Task: estimate the r2SCAN+rVV10 result for C₁₀H₆Br₂Cl₂CuF₂N₂ (space group P2₁/c, monoclinic).
Answer: ΔH_f -0.23 eV atom⁻¹

Task: estimate the r2SCAN's bands fitted to HSE06's (with spin-orbit coupling) result for Nb₂Co₂InBi (space group I4̄2d, tetragonal) (temperature: 900, bands: hse06, carriers: electrons, doping: 19).
Answer: energy gap E_g of the band structure used, at the HSE06+SOC level 0.97 eV

Task: estimate the r²SCAN result for Si (space group Imma, orthorhombic).
Answer: B_0 92 GPa
Measurements on Si (diamond, Fd-3m) find a bulk modulus of 97.88 GPa.

Task: estimate the r²SCAN result for the (0001) facet of V₂C (space group P3̄m1, trigonal) (V termination above C).
Answer: V surface-atom displacement along the outward normal, referenced to the slab center -0.03 Å